Computed values

When K2Al2Se3Te (space group C2) is calculated with DFT-PBEsol, the heat of formation is -1.0 eV/atom.

When Cr1 O8 P2 Sn1 (space group No. 11) is calculated with r2SCAN+U, the heat of formation is -2.3 eV/atom.

We ran WC on YPt5As (space group P4/mmm) (remark: doubtful: it includes the strain energy of another functional's geometry) and found that its heat of formation is -0.7 eV/atom.

When MnSn2 (space group I4/mcm) is calculated with DFT (r2SCAN), the heat of formation is 0.0 eV/atom. In the lab, it shows a formation enthalpy of -27.4 kJ/mol (tetragonal, 298 K).

When In5Te6 (space group C2/m) is calculated with DFT (LDA), the heat of formation is -0.3 eV/atom.

When Ta3VRh4 (space group I4/mmm) is calculated with hybrid DFT (HSE06), the heat of formation is -0.6 eV/atom.

We ran r2SCAN+rVV10 on Li5Au5Sb (lithium gold antimonide) (space group No. 156) and found that its heat of formation is -0.5 eV/atom.

When ordered Ca2IrIn0.5Ga0.5N (space group No. 139) is calculated with DFT (r2SCAN), the heat of formation is -0.6 eV/atom.